* Mg3P2 (P-3m1): r²SCAN shifted to the HSE06 gap calculated absorption onset relative to the band gap 1.13 eV, lowest photon energy with direct absorption coefficient α_dir ≥ 10 μm⁻¹ 3.19 eV, direct optical absorption coefficient α at λ = 589 nm 0.00 per μm, ideal solar cell efficiency η (thickness L = 0.5 μm, direct absorption) 4.2 %